Calculated properties

Within PBEsol, Au₃Lu (Pmmn) is found to have a volume of the unit cell (8 atoms) of 147.9 Å³.

Within r2SCAN+rVV10, BiAg₂Rb₄Sb (Amm2) is found to have a volume of the unit cell (Z = 2) of 602.2 Å³.

Within r2SCAN+U, VO (P6₃/mmc) is found to have a volume of the unit cell (8 atoms) of 80.80 Å³.

Ga₂Fe₂Rh₃Co (Fmmm) was studied in MACE-MPA-0 (machine-learned potential), where its volume of the unit cell (Z = 4) equals 430.9 Å³.

TiCuSi (P63/mmc) was studied in HSE12s, where its volume of the unit cell equals 81.26 Å³, its number of atoms in the cell equals 6 and its volume per atom equals 13.54 Å³.

Bi₂TaYO₈ (Cmm2) was studied in PBEsol, where its volume of the unit cell (Z = 2) equals 338.3 Å³.

Sc2Zn (I4/mmm) was studied in r²SCAN, where its volume of the unit cell (6 atoms) equals 125.5 Å³.

Fe₅Pd (P6̄m2) was studied in EAM (force field), where its volume of the unit cell (6 atoms) equals 74.88 Å³.